First-principles data

Li2ZnO2 [C2]; r²SCAN; net magnetic moment: 0.00 μB per formula unit
CoSr2AsO6 [I4/m, tetragonal]; LDA (remark: not the ground state); net magnetic moment: 3.60 μB per formula unit
Li3AgPb2Te4 [P-3m1]; r2SCAN+rVV10; magnetic moment: 0.00 μB per formula unit
MoV2NbS6 [R3, rhombohedral]; GGA-PBEsol (remark: another spin order may be lower); net magnetic moment: 0.55 μB per formula unit
TiTa4Nb4 [I4/mmm]; r²SCAN; magnetic moment: 0.00 μB per formula unit
TiRu2O6 [P42/mnm]; r²SCAN; total magnetic moment per formula unit: 0.00 μB
OsSb2O7 [P-1]; r2SCAN+rVV10; M_tot per f.u.: 0.00 Bohr magnetons
VTl2CS [P-6m2, hexagonal]; HSEsol (remark: another spin order may be lower); net magnetic moment: 1.02 μB per formula unit
ScNd2Ge2 [P4/mbm, tetragonal]; r²SCAN (remark: 4f moments left out); magnetic moment: 0.55 μB/formula unit
CsGaSi2O6 [C2221]; r²SCAN; total magnetic moment per formula unit: 0.00 μB
Zn5Se4S [R3m]; r²SCAN; net magnetic moment: 0.00 μB per formula unit
MoB4 [P63/mmc]; r²SCAN; magnetic moment: 0.00 μB/formula unit
TiO2-II [Pbcn]; r2SCANh; magnetic moment: 0.00 μB/formula unit
La3SbN2 [Pmmn, orthorhombic]; r2SCANh; magnetic moment: 0.00 μB/formula unit
Al6Cu5Mn [Immm, orthorhombic]; r²SCAN; magnetic moment: 2.10 μB per formula unit
AlSiCN [P3m1]; r²SCAN; magnetic moment per formula unit: 0.00 μB
NiPt2Mg [Cmmm, orthorhombic]; r2SCAN+rVV10; net magnetic moment: 1.10 μB per formula unit
Ag3As2 [P4/mmm, tetragonal]; r2SCAN+rVV10; total spin moment: 0.00 μB per formula unit
double perovskite IrCeSr2O6; HISS; total spin moment: 1.0 μB/formula unit
YP2 [Pnma]; r²SCAN; net moment: 0.00 μB/formula unit
Np2KS6 [Immm, orthorhombic]; HISS (remark: another spin order may be lower); net magnetic moment: 7.00 μB per formula unit
Cu2Co3Ge [Cmmm, orthorhombic]; LDA (remark: another spin order may be lower); net magnetic moment: 2.58 μB/formula unit
ZrYAs2 [R-3m, rhombohedral]; GGA-PBEsol; magnetic moment per formula unit: 0.00 μB
Li3Mn4AgBi4 [P-4m2]; r2SCAN+rVV10; net magnetic moment: 0.00 μB/formula unit